Calculated properties

Compound  Symmetry  System  Method  WF [eV]
N$_{5}$Nd$_{4}$Ta  C2/m, #12  (100) slab  DFT-r2SCAN  3.00
Ir$_{3}$Si$_{4}$  Pnma, #62  (001) slab, Si termination above Ir (out of IrSi), a half-occupied layer of Ir, Si, Si, Si (out of IrSi), Ir and Si  DFT-r2SCAN  4.60
Ge$_{4}$Ir  P3$_{1}$21, #152  (0001) slab, Ge termination above Ir  DFT-r2SCAN  4.63
Al$_{5}$Co$_{4}$Nb  P4/mmm, #123  (110) slab, 8.0 Å thick film  DFT-PBEsol  4.74
Ni$_{8}$PtV$_{2}$  C2/m, #12  (100) slab, 12.4 Å thick film  vdW-DF3-opt2  5.02
GaPo$_{2}$Sb  R-3m, #166  (01-12) slab  r2SCAN+D4  4.20
Al$_{6}$OZr$_{10}$  P-31m, #162  (10-11) slab, a half-occupied layer of Zr$_{2}$O termination above Al  DFT-r2SCAN  3.38
CuLa$_{4}$  I4/m, #87  (110) slab  DFT-PBEsol  3.08
PtRuTa$_{2}$  I4/mmm, #139  (100) slab, 4.0 Å thick film  HISS+SOC  4.26
Ca$_{3}$O$_{12}$Ti$_{4}$Y  Pm, #6  (100) slab, 2 O termination above O  DFT-r2SCAN  2.94
IrPt3Si2  I-42d  (001) surface  DFT-r2SCAN  5.15
BaZn  P6$_{3}$/mmc, #194  (11-20) slab, 11.5 Å thick film  DFT-PBEsol  2.74
Cu$_{3}$OTi$_{3}$  Fd-3m, #227  (100) slab, a half-occupied layer of Cu$_{2}$O$_{2}$ termination above 2 Cu  DFT-r2SCAN  4.29
coldwellite (Ag$_{2}$Pd$_{3}$S)  -  (110) slab, a half-occupied layer of Pd$_{2}$S$_{2}$ termination above Pd  DFT-r2SCAN  4.97
PdCu2Sn2  P-6m2  (11-20) surface, 6.6 Å film  r2SCAN+SOC  4.63
NiPd$_{3}$  P4/mmm, #123  (100) slab, a half-occupied layer of Pd termination above NiPd  DFT-r2SCAN  4.69
HfLa$_{4}$N$_{5}$  I4, #79  (110) slab, La termination above N  DFT-r2SCAN  1.52
LaTaGe  -  (100) film, about 8 Å thick (on the ordered crystal's own axes), with Ce for the outermost La  DFT-r2SCAN  3.46
AlN$_{2}$Sc$_{3}$  P6$_{3}$/mmc, #194  (10-11) slab, Sc (out of ScAlN) termination above N, Al (out of ScAlN), Sc, Sc, ScN (out of ScAlN) and N  DFT-r2SCAN  3.08
Ru2NiAl3  P4/mmm  (110) surface, 4.2 Å film  DFT-r2SCAN  4.75
Sc$_{9}$Te$_{2}$  Cmc2$_{1}$, #36  (021) slab, 2 Sc termination above 2 Sc  DFT-r2SCAN  3.19
La5Sb3Br  P63/mcm  (10-11) surface, ending in Br over La  r2SCAN+rVV10  3.04
CdGe$_{2}$Y$_{2}$  P4/mbm, #127  (211) slab  DFT-r2SCAN  3.69
RhRuSi$_{2}$Sr$_{2}$  P-4m2, #115  (001) slab, Sr termination above Si  DFT-r2SCAN  2.50